DFT results

Task: estimate the DFT-r2SCAN result for ScRhIn (Pnma).
Answer: unit cell volume (12 atoms) 229.9 Å³

Q: What does r2SCAN+SOC give for W2NiP3 (C2/m)?
A: The conventional cell volume is 336.0 Å³, the number of atoms in the cell is 24 and the volume per atom is 14.00 Å³.